Calculated properties

pentaniobium trisilicide (101) (I4/mcm) on top of niobium pentoxide (100) (C2/c); r²SCAN+rVV10 (remark: this method failed a lab check: work of separation); work of separation: 2.64 J/m²
titanium hydride (101) (I4/mmm) on top of lanthanum monosulfide (100) (Fm-3m); r²SCAN+rVV10; work of separation: 1.14 J/m²; shortest distance across: 2.36 Å; contact potential: 2.04 eV
Nb2Se(001) (C2/m) on top of Bi12GeO20(110) (I23); r²SCAN+rVV10 (remark: this method failed a lab check: work of separation); work of separation: 0.995 J/m²
barium oxide (100) (Fm-3m) on top of Sr2Sn(001) (Pnma); r²SCAN+rVV10; work of separation: 0.568 J/m²; shortest distance across: 2.53 Å; interface dipole: -1.93 eV
niobium(110) (Im-3m) on top of silicon diselenide (010) (Ibam); r²SCAN+rVV10 (remark: this method failed a lab check: work of separation); work of separation: 2.58 J/m²
platinum(001) bonded to yttrium fluoride (010); r²SCAN+rVV10 (remark: this method failed a lab check: a work of adhesion's change between two substrates); work of separation: 0.450 J/m²; work of adhesion (at most twice the metal's surface energy): 0.449 J/m²; contact angle: 145 degrees
titanium disilicide (021) (Cmcm) on top of titanium nitride (100) (Fm-3m); r²SCAN+rVV10; work of separation: 1.50 J/m²; shortest distance across: 1.89 Å; contact potential: 2.03 eV
antimony(0001) bonded to tin dioxide (110); r²SCAN+rVV10 (remark: this method failed a lab check: a work of adhesion's change between two substrates); work of separation: 0.63 J/m²; work of adhesion (at most twice the metal's surface energy): 0.60 J/m²; contact angle: 0 degrees
Fd-3m Si(110) on Pnma YAlO3(100), fit 2; r²SCAN+rVV10; work of separation: 2.00 J/m²; shortest distance across: 1.77 Å; interface dipole: 2.33 eV
lanthanum yttrium oxide (100) (Pnma) on top of silicon disulfide (010) (Ibam); r²SCAN+rVV10; work of separation: 0.338 J/m²; shortest distance across: 3.02 Å; interface dipole: 0.283 eV
Ga2AsP(100) (P-4m2) [zincblende (110)] on top of KYS2(10-14) (R-3m); r²SCAN+rVV10; work of separation: 0.672 J/m²; shortest distance across: 2.43 Å; interface dipole: 1.44 eV
Pm-3m ThTe(100) on Fm-3m VN(100); r²SCAN+rVV10; work of separation: 2.95 J/m²; shortest distance across: 2.30 Å; contact potential: 0.20 eV
copper aluminum ditelluride (110) (I-42d) on top of copper gallium telluride (110) (I-42d); r²SCAN+rVV10; work of separation: 1.03 J/m²; shortest distance across: 2.55 Å; interface dipole: 0.05 eV
R-3m HgIn(10-14) on P63mc GaN(10-10); r²SCAN+rVV10 (remark: this method failed a lab check: work of separation); work of separation: 1.35 J/m²
Ta2Se3(10-1) (P21/m) on top of hafnium oxide (10-1) (P21/c); r²SCAN+rVV10 (remark: this method failed a lab check: work of separation); work of separation: 0.596 J/m²
cadmium sulfide (110) (F-43m) on top of aluminum arsenide (110) (F-43m); r²SCAN+rVV10; work of separation: 1.68 J/m²; shortest distance across: 2.30 Å; interface dipole: -0.120 eV